First-principles data

1. V4Mo3Ir [P4/mmm, no. 123]: LDA unit cell volume 109.1 Å³, number of formula units Z 1